First-principles data

SrCd₂Sb₂ (strontium cadmium antimonide) in P3̄m1, no. 164, (101̄2) surface, a half layer of Sr termination above Cd, from the bulk band edges / HSE06 hybrid DFT / surface ionization energy: 3.49 eV
AgHg2GaS4 in I-42m, +2% biaxial strain in the (001) plane, other dimensions held / PET-OMat-S (machine-learned potential) (remark: without LO-TO splitting) / top optical phonon: 291 cm⁻¹
InS (indium sulfide) in R3̄m, no. 166, under +4.5% shear between [112̄0] and [0001] / HSE06+D3 / computed band gap: 1.74 eV [lab value: unstrained InS (orthorhombic, Pnnm): band gap = 2.07 eV (4.2 K)]
Ni₆Co₅Pt intermetallic in Pm, no. 6 / DFT (PBEsol) / volume: 10.9 Å³ per atom